First-principles data

CaCuSi3 [I4mm]
functional: r2SCAN meta-GGA
cell volume V: 168.4 Å³
number of formula units Z: 2